Calculated properties

AgNa2N (space group P4/mmm) by DFT-PBEsol => conventional cell volume 92.90 Å³, number of atoms in the cell 4
SiC (space group Pm, no. 6) by DFT-PBE => conventional cell volume (Z = 6) 132.7 Å³
Pt3Ru3GeSi2 (space group P-62m, no. 189) by PET-OMAD-S (machine-learned potential) => conventional cell volume 127.0 Å³, number of atoms in the cell 9
K3Co2NiF9 (space group R-3m, no. 166) by PBE+U => conventional cell volume (hexagonal axes) 679.0 Å³, number of atoms in the cell 45
orthorhombic CaGeO3 perovskite by DFT (r2SCAN) => conventional cell volume 207.8 Å³, number of atoms in the cell 20
Cd3HgSeTe3 (space group R3m, no. 160) by HISS => conventional cell volume (hexagonal axes) 795.2 Å³, number of formula units Z 3
Sr2NiIr3 (space group P6_3/mmc, no. 194) by DFT (r2SCAN) => conventional cell volume 223.9 Å³, number of atoms in the cell 12
Nd3Ni4As4 (space group Immm) by DFT (r2SCAN) => conventional cell volume (Z = 2) 399.3 Å³
Cu3NiSe2S2 (space group Cmm2, no. 35) by DFT-PBEsol => conventional cell volume (Z = 2) 294.1 Å³
MgPtPd2 (space group P4/mmm, no. 123) by hybrid DFT (HSE06) => conventional cell volume (4 atoms) 60.84 Å³
NbP (space group P-6m2, no. 187) by SevenNet-l3i5 (machine-learned potential) => conventional cell volume (2 atoms) 32.14 Å³
Na4AgF4Br (space group Cm) by DFT (LDA) => conventional cell volume 293.1 Å³, number of atoms in the cell 20
Ti2Ni2Zn3 (space group R-3m, no. 166) by r2SCAN+rVV10 => conventional cell volume (hexagonal axes) 285.6 Å³, number of formula units Z 3
NbAs (space group I4_1md, no. 109) by DFT-PBE => conventional cell volume 141.9 Å³, number of atoms in the cell 8
ordered Ga0.5Al1.5O3 (space group Pm, no. 6) by DFT-PBEsol => conventional cell volume (10 atoms) 94.52 Å³, volume per atom 9.452 Å³
Sr3Pt2Ga9 (space group Immm, no. 71) by DFT (r2SCAN) => conventional cell volume (28 atoms) 569.8 Å³
cubic BaPbO3 (space group Pm-3m) by DFT-PBE => conventional cell volume 84.98 Å³, number of formula units Z 1
MnSn2Te4 (space group R-3m) by r2SCAN+rVV10 => conventional cell volume (hexagonal axes, 21 atoms) 626.9 Å³
In2SeS4 (space group C2/m, no. 12) by rev-vdW-DF2 => conventional cell volume (Z = 2) 343.5 Å³, volume per atom 24.53 Å³
ScNi2B2C (space group I4/mmm, no. 139) by DFT (r2SCAN) => conventional cell volume 120.0 Å³, number of formula units Z 2
Cd2ZnTe3 (space group Cm, no. 8) by Stillinger-Weber (force field) => conventional cell volume 768.2 Å³, number of formula units Z 4
NaSr2LaSe4 (space group P2/m, no. 10) by DFT-PBEsol => conventional cell volume (8 atoms) 228.5 Å³
MoSTe (space group Cm) by rVV10 => conventional cell volume (18 atoms) 410.9 Å³
CuSiP2 (space group I-42d, no. 122) by DFT (LDA) => conventional cell volume (Z = 4) 275.1 Å³, volume per atom 17.20 Å³